Calculated properties

r²SCAN run on hexagonal Ce3HfSb5 in #193 finished: bulk modulus B = 62 GPa
r2SCAN+rVV10 with HSE06 band edges run on F-43m gallium phosphide (110) deposited on I41/a barium tungstate (001) finished: ΔEv (GaP relative to BaWO4) = 3.88 eV, ΔEc (GaP relative to BaWO4) = -0.121 eV